HSE06 gives Ga2CdCl8 (#12) a theoretical E_gap of 5.18 eV.
r²SCAN predicts that trirutile-type Ta2MgO6 has a Mg c-axis RMS displacement at 298 K of 0.064 Å, a r.m.s. amplitude of thermal vibration of Mg transverse to the c-axis at T = 298 K of 0.078 Å, a Ta c-axis RMS displacement at 298 K of 0.061 Å, a r.m.s. amplitude of thermal vibration of Ta transverse to the c-axis at T = 298 K of 0.084 Å, an O c-axis RMS displacement at 298 K of 0.068 Å and a r.m.s. amplitude of thermal vibration of O transverse to the c-axis at T = 298 K of 0.076 Å.
HSE06 predicts that HoP5 (#11) has an electronic contribution to the dielectric constant of 10.6, a refractive index (RI) of 3.26, a birefringence of 0.176, a normal-incidence reflectivity from ε∞ of 0.281 and a clamped-ion polarisability of 22.0 Å³ per formula unit.
r2SCAN+rVV10 gives Bi2NaRb4Cs (#187) a number of electrons in occupied 6p states per Bi atom of 4.6 and a DOS-weighted average of E − EF over occupied Bi 6p states of -0.71 eV.
r²SCAN predicts that ZnGeP2O8 (#12) has a ∂Eg/∂p of 5.3 meV/GPa, a theoretical dE_g/d ln V of -0.33 eV, a theoretical derivative of the smallest direct gap with respect to ln V of 0.33 eV and a bulk modulus −V(∂P/∂V) of 62.8 GPa.
r2SCAN+rVV10 with HSE06 band edges gives Sn vacancy in BaAg2SnSeS3 (P1) (remark: further charges may be stable) an unpaired electron count at charge -1 of 1 and an unpaired electron count at charge -2 of 0.00.
r2SCAN+rVV10 gives ZrPu2Cs3Se6 (#12) a Pu-projected spin moment magnitude from a calculation with spin-orbit coupling of 4.79 μB, a Zr-projected spin moment magnitude from a calculation with spin-orbit coupling of 0.28 μB and a net spin magnetisation including spin-orbit coupling of 10.68 μB per formula unit.
revTPSS predicts that zircon-type ScPO4 (I41/amd) has a formation energy of -2.95 eV per atom.
r2SCAN+rVV10 gives CdCeTlTe3 (#63) a Ce-projected spin moment magnitude from a calculation with spin-orbit coupling of 1.04 μB.
r²SCAN predicts that MgTaNi4 (F-43m) has a ħω_p (intraband, unscreened) of 3.20 eV, a lowest-energy plasmon of 8.66 eV, a localized surface plasmon resonance quality factor −ε1/ε2 at 633 nm of 0.15, a solar-weighted absorptance of an optically thick sample of 35 %, a T_lum (film thickness 10 nm) of 19 % and an average interband dielectric loss factor ε″ over the 800–2500 nm band of 56.
r²SCAN gives the (22-1) Bi3Ba surface (#12) (remark: perhaps lowered by a distortion) an E_surf of 0.35 J/m2.
r²SCAN predicts that MoCo2 (Cmcm) has a number of electrons in occupied 4d states per Mo atom of 5.4, a DOS-weighted average of E − EF over occupied Mo 4d states of -2.99 eV, a number of electrons in occupied 3d states per Co atom of 7.7 and a DOS-weighted average of E − EF over occupied Co 3d states of -2.46 eV.